Computed values

| formula | symmetry | theory | remark | result |
|---|---|---|---|---|
| Ba4As2S | Fd-3m | PET-OMAD-S (machine-learned potential) | - | conventional cell volume (56 atoms) 2390 Å³ |
| Y3KS3TeSe | P-6 | PET-OMat-S (machine-learned potential) | - | unit cell volume (9 atoms) 367.5 Å³ |
| intermetallic YPd5Al7 | Imm2 | r2SCAN meta-GGA | - | volume of the conventional unit cell 418.1 Å³; number of atoms in the cell 26 |
| Al2MgSb4I8 | P-3m1 | r²SCAN+rVV10 | - | volume of the unit cell (30 atoms) 1119 Å³ |
| manganese nickel silicide Mn6Ni16Si7 | Fm-3m | r2SCAN meta-GGA | - | unit-cell volume (Z = 4) 1342 Å³ |
| intermetallic Cu2AgZn | P4/mmm | GGA-PBEsol | - | unit cell volume (Z = 1) 52.70 Å³ |
| yttrium bromide (YBr3) | Cmcm | HSE06+D3 | - | conventional cell volume 437.1 Å³; number of formula units Z 4; volume per atom 27.32 Å³ |
| Cs2LiInCl6 | P4/mmm | MACE-MPA-0 (machine-learned potential) | doubtful: it relaxed to a cell whose proportions differ from the given one's by over 8% | cell volume V (Z = 1) 321.3 Å³ |
| B3P2Sb | P3m1 | PET-OMAD-S (machine-learned potential) | - | cell volume (Z = 2) 162.5 Å³; volume per atom 13.54 Å³ |
| ZnSiAsP | I212121 | r²SCANh | - | unit cell volume (Z = 4) 321.4 Å³; volume per atom 20.09 Å³ |
| Cs3H2F | Cmcm | SOGGA11 | - | unit cell volume 1055 Å³; number of formula units Z 4 |
| Y3Sb2S | P-3m1 | r²SCAN+rVV10 | - | cell volume 159.2 Å³; number of formula units Z 1; volume per atom 26.54 Å³ |
| MgCd4S3Te2 | Cm | SevenNet-0 (machine-learned potential) | - | unit-cell volume (20 atoms) 585.8 Å³ |
| Zn4Se3S | P-43m | GGA-PBEsol | - | unit cell volume 172.3 Å³; number of formula units Z 1; volume per atom 21.54 Å³ |
| double perovskite MoMnBa2O6 | Fm-3m | HSE06 hybrid DFT | - | unit cell volume 546.4 Å³; number of atoms in the cell 40 |
| HfSnGe2O8 | Pmmm | r2SCAN meta-GGA | - | volume of the unit cell 129.8 Å³; number of atoms in the cell 12 |
| Tl4Mg3MnF12 | Im-3m | r²SCAN+U | - | volume of the conventional unit cell 559.6 Å³; number of atoms in the cell 40 |
| GaIn5AsN5 | Cm | DFT-LDA | - | volume of the conventional unit cell 391.8 Å³; number of formula units Z 2; volume per atom 16.33 Å³ |
| gold(III) oxide (Au2O3) | Fdd2 | DFT-LDA | - | cell volume (Z = 8) 505.3 Å³ |
| Na3F2Cl | C2/c | PET-MAD-S 1.6 (machine-learned potential) | - | volume of the unit cell (24 atoms) 375.5 Å³ |
| Bi4O3(BO3)2 | P21/c | GGA-PBE | - | volume of the conventional unit cell (Z = 4) 848.4 Å³; volume per atom 14.14 Å³ |
| tungsten niobium sulfide WNbS4 | P-6m2 | PBE+D3(BJ) | - | unit cell volume (6 atoms) 107.9 Å³; volume per atom 17.98 Å³ |
| LaThW2B8 | Amm2 | r2SCAN meta-GGA | - | unit cell volume (24 atoms) 275.2 Å³ |
| La2BaO2F4 | P4/nmm | r²SCAN+rVV10 | - | cell volume V 305.3 Å³; number of atoms in the cell 18; volume per atom 16.96 Å³ |